Calculated properties

crystal, space group, case, method, result
CoPt₇, #225, -, DFT-PBEsol, frequency of the lowest Γ-point optical mode (negative values denote imaginary frequencies) 76.57 cm-1
NiSi₂, #58, -, DFT-r2SCAN, frequency of the lowest Γ-point optical mode (negative values denote imaginary frequencies) 37.14 cm-1
Ag2SbGaO4, P-3m1, -, MACE-MPA-0 (machine-learned potential), frequency of the lowest Γ-point optical mode (negative values denote imaginary frequencies) 24.15 cm-1
tetragonal BaPbO3, I4/mcm, +2% biaxial strain in the (100) plane, DFT-PBEsol, frequency of the lowest Γ-point optical mode (negative values denote imaginary frequencies) -66.75 cm-1
AlGa₂Ir₃, #123, +1.5% biaxial strain parallel to (001), SevenNet-0 (machine-learned potential), frequency of the lowest Γ-point optical mode (negative values denote imaginary frequencies) 39.45 cm-1
AgSc2AsSe2, I-4m2, -, DFT-PBEsol, frequency of the lowest Γ-point optical mode (negative values denote imaginary frequencies) 19.60 cm-1; average electronic part of the relative permittivity 8.051; zero-frequency electronic refractive index (directional average) 2.837
ordered LiSn₀.₅Ge₀.₅S₂, #121, -, PET-OMat-S (machine-learned potential), frequency of the lowest Γ-point optical mode (negative values denote imaginary frequencies) -84.17 cm-1
Mg₆SeTe₅, #146, +3% biaxial strain parallel to (101̄0), PBE0, frequency of the lowest Γ-point optical mode (negative values denote imaginary frequencies) 44.48 cm-1